Simulation summary

crystal & symmetry & theory & result \\
\hline
Nb$_{8}$Fe & Fmmm, no. 69 & HSE06 & volume of the unit cell 610.3 Å³; number of formula units Z 4 \\
Rb$_{2}$Se$_{2}$ & P$\bar{6}$2m, no. 189 & r2SCAN+rVV10 & volume of the unit cell (12 atoms) 457.6 Å³; volume per atom 38.13 Å³ \\
Ta$_{2}$NbN$_{3}$ & R32, no. 155 & SevenNet-l3i5 (machine-learned potential) & volume of the unit cell (hexagonal axes, Z = 3) 198.1 Å³ \\
BaSrBi2O2S3 & Cm & LDA & volume of the unit cell 407.5 Å³; number of formula units Z 2; volume per atom 22.64 Å³ \\
ScPt$_{2}$Hg & P4/mmm, no. 123 & PET-OMAD-S (machine-learned potential) & volume of the unit cell 67.07 Å³; number of atoms in the cell 4 \\
Y$_{4}$CSe$_{3}$ & I4/mmm, no. 139 & r2SCAN & volume of the unit cell (16 atoms) 358.4 Å³ \\
NiWSe$_{4}$ & P2/c, no. 13 & BEEF-vdW & volume of the unit cell (12 atoms) 239.5 Å³ \\
Ba$_{3}$SrO$_{4}$ & Pm$\bar{3}$m, no. 221 & r2SCAN & volume of the unit cell 163.0 Å³; number of atoms in the cell 8 \\
CsSbF$_{4}$ & Pbam, no. 55 & r2SCAN & volume of the unit cell (Z = 8) 958.1 Å³ \\
Na$_{2}$(CO$_{2}$)(C$_{2}$O$_{4}$) & C2/c, no. 15 & PBEsol & volume of the unit cell 629.2 Å³; number of formula units Z 4; volume per atom 14.30 Å³ \\
defect chalcopyrite CdAl$_{2}$Se$_{4}$ & I$\bar{4}$, no. 82 & LDA & volume of the unit cell 343.3 Å³; number of atoms in the cell 14; volume per atom 24.52 Å³ \\
CeHfO$_{4}$ & Fd$\bar{3}$m, no. 227 & r2SCAN & volume of the unit cell 1157 Å³; number of formula units Z 16 \\